Calculated properties

Ti2VPt (Ama2); HSE06; unit-cell volume (Z = 4) 238.8 Å³
IrRuTiMg (F-43m, cubic); PBEsol; unit-cell volume 229.2 Å³; number of formula units Z 4; volume per atom 14.33 Å³
Ta3HfC4 (Cmmm, orthorhombic); r2SCAN; unit-cell volume (16 atoms) 182.4 Å³; volume per atom 11.40 Å³
NbZr2Ge (P4/mmm, tetragonal); r2SCAN; unit-cell volume 77.44 Å³; number of atoms in the cell 4; volume per atom 19.36 Å³
Cr3Co2O12 (P21/c, monoclinic); r2SCAN; unit-cell volume (68 atoms) 856.1 Å³; volume per atom 12.59 Å³
2H-CuGaO2 (P63/mmc); MACE-MPA-0+D3(BJ) (machine-learned potential); unit-cell volume (8 atoms) 89.39 Å³
BiSb7Te12 (R3m, rhombohedral); LDA; unit-cell volume (hexagonal axes) 1870 Å³; number of formula units Z 3
Ag2NiAl3 (P4/mmm); r2SCAN; unit-cell volume 87.77 Å³; number of atoms in the cell 6; volume per atom 14.63 Å³
PaRbSe3 (R-3m, rhombohedral); r2SCAN+rVV10; unit-cell volume (hexagonal axes) 1556 Å³; number of formula units Z 9
ThC7 (C2/m, monoclinic); r2SCAN; unit-cell volume 349.1 Å³; number of formula units Z 4
GaNi2Tm6 (Immm, orthorhombic); r2SCAN; unit-cell volume 828.7 Å³; number of atoms in the cell 36
CrWPt6 (P-6m2); HISS (remark: doubtful: the cells may be in different spin or electronic states, so their differences needn't come from the stated change); unit-cell volume (Z = 1) 119.8 Å³
Ag3C3N3TeS2 (Cm); HSE06; unit-cell volume 616.0 Å³; number of formula units Z 2
Tm2Te5O13 (P-1, triclinic); r2SCAN+rVV10; unit-cell volume 586.8 Å³; number of formula units Z 2
InGa4As5 (R3m); PET-OMat-S (machine-learned potential); unit-cell volume (hexagonal axes, 30 atoms) 749.7 Å³; volume per atom 24.99 Å³
Ga2AlNSb2 (P3m1); PET-OMat-S (machine-learned potential); unit-cell volume (6 atoms) 140.6 Å³; volume per atom 23.44 Å³
Ta2SnO6 (P-31m, trigonal); r2SCAN+rVV10; unit-cell volume (Z = 1) 125.0 Å³
SnGe3S8 (P1); PBEsol+D3(BJ); unit-cell volume 264.4 Å³; number of atoms in the cell 12
Hg2SnPb2Se5 (I4mm, tetragonal); PET-OMat-S (machine-learned potential); unit-cell volume 550.1 Å³; number of formula units Z 2
BiRhLa3 (Cmcm, orthorhombic); r2SCAN+rVV10; unit-cell volume 619.0 Å³; number of formula units Z 4
Li3Y2Fe5Te10 (C2/m); r2SCAN; unit-cell volume 1002 Å³; number of atoms in the cell 40
Ag5Ni2Y4 (P2/m, monoclinic); r2SCAN; unit-cell volume (11 atoms) 232.0 Å³; volume per atom 21.09 Å³
NaCl (common salt); PBEsol; unit-cell volume 175.2 Å³; number of atoms in the cell 8; volume per atom 21.90 Å³
CuCoS4 (P2/m); r2SCAN; unit-cell volume (Z = 1) 92.58 Å³
Ca6Ti3Ta5N14 (P2/m); r2SCAN; unit-cell volume 648.5 Å³; number of formula units Z 2
BaZnBi2 (I4/mmm); r2SCAN+rVV10; unit-cell volume 508.8 Å³; number of atoms in the cell 16
RbCs (P4/mmm, tetragonal); PW91; unit-cell volume 204.6 Å³; number of formula units Z 1
InGa2Sb3 (P3m1, trigonal); PET-MAD-S 1.6 (machine-learned potential); unit-cell volume (6 atoms) 185.7 Å³; volume per atom 30.95 Å³
BN (boron nitride) (Fmm2, orthorhombic); rev-vdW-DF2; unit-cell volume 71.58 Å³; number of atoms in the cell 8; volume per atom 8.947 Å³
Al4GaInSbAs5 (Cm, monoclinic); r2SCAN; unit-cell volume (Z = 2) 595.3 Å³; volume per atom 24.81 Å³
Au2ThAg2Se4 (C2/m, monoclinic); PET-MAD-S 1.6 (machine-learned potential); unit-cell volume 417.1 Å³; number of atoms in the cell 18
FeB-type TiSi (Pnma); PBEsol; unit-cell volume 116.0 Å³; number of formula units Z 4